Calculated properties

* AlBiBrS4Sb [Cm]: rVV10 unit cell volume (16 atoms) 386.5 Å³
* AlTi2 [P-62m]: r²SCAN+D3(BJ)-ATM unit cell volume (6 atoms) 98.78 Å³, volume per atom 16.46 Å³
* caesium ruthenate [Pnma]: r²SCAN+rVV10 unit cell volume 609.8 Å³, number of formula units Z 4
* CuLa5Mg4 [P4/mmm]: DFT-r2SCAN unit cell volume 299.7 Å³, number of formula units Z 1
* Ir9SrY2 [R-3m]: DFT-r2SCAN unit cell volume (hexagonal axes) 641.2 Å³, number of atoms in the cell 36
* MoTe8W3 [Pm]: PBE+D3(BJ) unit cell volume 295.1 Å³, number of formula units Z 1
* AsGaP2Sb2 [P3m1]: DFT-PBEsol unit cell volume (Z = 1) 164.2 Å³
* Ni3AuSn2 [P6/mmm]: DFT-r2SCAN unit cell volume 99.73 Å³, number of atoms in the cell 6, volume per atom 16.62 Å³